| Crystal | Space group | Functional | Result |
|---|---|---|---|
| La₃Sc₂Sn₃ | P6₃/mcm | r²SCAN | magnetic moment 0.35 μB per atom |
| MgMo₂O₇ | P2₁/c | r²SCAN | strongest infrared line 794 cm-1; strongest infrared line's intensity 1476 km/mol; total infrared intensity 7199 km/mol; highest polar longitudinal frequency 1032 cm-1 |
| HfMo₅ | Cmmm | GAM | density of states within about 0.2 eV of the Fermi level 0.477 states/eV per atom |
| BaMn₂O₇Si₂ | C2/c | r²SCAN+U | nearest neighbours (Si–O) 1.61 Å; nearest neighbours (Mn–O) 2.03 Å; nearest neighbours (Ba–O) 2.70 Å |